With r²SCAN+rVV10, we obtain for Tl₄CsSb₂ (Cmmm) a Sb quadrupolar coupling constant CQ (absolute value) of 320 MHz and a highest pure quadrupole resonance frequency of antimony of 95.5 MHz.
Calculations on an aluminum-for-tin substitution in SnMg₂GeP₄ (I4̄) (at the chemical potential limit most favorable to the defect) with r²SCAN with HSE06 band edges (remark: further charges may be stable) yield a formation energy E_f of the defect with charge +1 for a Fermi level at the top of the valence band of 1.61 eV, a formation energy E_f of the defect with charge 0 for a Fermi level at the top of the valence band of 1.40 eV and a formation energy E_f of the defect with charge -1 for a Fermi level at the top of the valence band of 1.56 eV.